DFT results

LuAg2ScO4 (P-3m1) was studied in r2SCAN meta-GGA, where its effective mass of conduction electrons within the a–b plane equals 1.0 m_e and its me* along c equals 0.31 m_e.